DFT results

Calculations on orthorhombic Cd$_{3}$STe$_{2}$ (Cmc2$_{1}$) with r²SCAN yield a conventional cell volume of 758.6 Å³ and a number of formula units Z of 4.

Calculations on monoclinic TiMoS$_{3}$ (P2$_{1}$/m) with r²SCAN yield a conventional cell volume (Z = 2) of 169.7 Å³.

Calculations on rhombohedral Mg$_{2}$AgO$_{6}$I (R3) with GGA-PBEsol yield a conventional cell volume (hexagonal axes, Z = 3) of 337.3 Å³.

Calculations on monoclinic Ca$_{2}$YTaO$_{6}$ (P2$_{1}$/c) with HSE yield a conventional cell volume (20 atoms) of 261.2 Å³.

With r²SCAN, we obtain for orthorhombic Ag$_{14}$AlSn (Amm2) a conventional cell volume of 562.2 Å³, a number of formula units Z of 2 and a volume per atom of 17.57 Å³.

With PET-MAD-S 1.6 (machine-learned potential), we obtain for trigonal MgCd$_{4}$ZnS$_{6}$ (P3m1) a conventional cell volume (12 atoms) of 287.2 Å³ and a volume per atom of 23.94 Å³.

Calculations on Pd7Cu (Fm-3m) with OFR2 yield a conventional cell volume (Z = 4) of 456.3 Å³.

With r²SCAN, we obtain for cubic Sr$_{8}$Ga$_{7}$ (P2$_{1}$3) a conventional cell volume of 1925 Å³, a number of atoms in the cell of 60 and a volume per atom of 32.09 Å³.

With GGA-PBEsol, we obtain for tetragonal Mn$_{6}$AgNi (P4/mmm) (remark: doubtful) a conventional cell volume of 89.27 Å³ and a number of formula units Z of 1.

Calculations on Ir3Si2 (P-3m1) with r²SCAN yield a conventional cell volume of 70.88 Å³, a number of formula units Z of 1 and a volume per atom of 14.18 Å³.

Calculations on γ-CuBr (F-43m) with GGA-PBE yield a conventional cell volume of 189.6 Å³ and a number of formula units Z of 4.

With GGA-PBEsol, we obtain for orthorhombic SrPdO$_{3}$ (Cmcm) a conventional cell volume of 241.1 Å³ and a number of atoms in the cell of 20.

Calculations on Ga3AlPAs3 (Pmm2) with GFN1-xTB (tight binding) yield a conventional cell volume of 184.7 Å³ and a number of formula units Z of 1.

Calculations on tetragonal Na$_{2}$LiTlTe$_{3}$ (P4/mmm) with GGA-PBE yield a conventional cell volume (Z = 1) of 240.7 Å³.

Calculations on tetragonal BaMgAg$_{2}$Al (I$\bar{4}$m2) with HISS yield a conventional cell volume of 256.8 Å³ and a number of formula units Z of 2.

With PET-OMat-S (machine-learned potential), we obtain for tetragonal K$_{2}$Cs$_{2}$SSe (P4mm) a conventional cell volume (6 atoms) of 250.1 Å³.

With r²SCAN, we obtain for ScFe6Al6 (Immm) a conventional cell volume of 356.7 Å³ and a number of formula units Z of 2.

Calculations on tetragonal Tl$_{4}$H$_{3}$F (I4/mmm) with SevenNet-0 (machine-learned potential) (remark: doubtful: it relaxed to a cell whose proportions differ from the given one's by over 8%) yield a conventional cell volume of 316.0 Å³ and a number of formula units Z of 2.

With rev-vdW-DF2, we obtain for Ni2GeSi (Pmc21) a conventional cell volume of 103.8 Å³ and a number of formula units Z of 2.

With vdW-DF3-opt1, we obtain for tetragonal HfNiC$_{2}$ (P4/nmm) a conventional cell volume (Z = 2) of 79.70 Å³.

Calculations on monoclinic Tl$_{3}$Mg$_{2}$NpSe$_{6}$ (C2/m) with r2SCAN+rVV10 yield a conventional cell volume of 632.9 Å³, a number of formula units Z of 2 and a volume per atom of 26.37 Å³.

Calculations on cubic PdSb$_{3}$ (Im$\bar{3}$) with r²SCAN yield a conventional cell volume of 858.9 Å³ and a number of formula units Z of 8.

With r²SCAN, we obtain for monoclinic Ba$_{3}$YN$_{3}$ (P2$_{1}$/m) a conventional cell volume (Z = 2) of 329.1 Å³.

With r2SCAN-L, we obtain for Al5AsTeSe3 (Imm2) a conventional cell volume (20 atoms) of 417.7 Å³.